{"formula": "Tm2S3", "sg": "Ia-3", "xc": "r2SCANh", "cell volume V [Å³]": 1943, "number of formula units Z": 16}
{"formula": "Cu3 Ga1 Ti2", "sg": "#65", "xc": "r2SCAN", "remark": "doubtful", "unit-cell volume [Å³]": 166.9, "number of formula units Z": 2, "volume per atom [Å³]": 13.91}
{"formula": "Ag1 Al1 Cd2 O4", "sg": "#121", "xc": "HSE06", "unit-cell volume (16 atoms) [Å³]": 230.5}
{"formula": "Al1 Cu2 In1 Se4", "sg": "#164", "xc": "SevenNet-l3i5 (machine-learned potential)", "cell volume [Å³]": 198.2, "number of atoms in the cell": 8}